r2SCAN+rVV10 gives the Sr-Rh-Au-Bi compound Sr2Rh3AuBi4 in P-4m2 a lightness (L*) of 75, a CIELAB a* of -2, a color parameter b* of 19 and a C*ab of 20.
r2SCAN with HSE06 band edges gives Sr on the Li site in LiSr2(CN2)Br3 in Fd-3m (under the most favorable growth conditions for the defect) (remark: further charges may be stable) an E_form at the VBM (q = +1) of -3.27 eV, an E_form at the VBM (q = 0) of 1.21 eV and an E_form at the VBM (q = -1) of 7.42 eV.
vdW-DF-C09 predicts that a two-dimensional crystal of hafnium platinum selenide (Hf3Pt2Se10) in C2/m (2-layer-thick film) has a computed Eg of 0.65 eV.
DFT (r2SCAN) gives barium aluminum tantalum oxide (Ba2AlTaO6) in R-3m a V/N of 13.4 Å3/atom.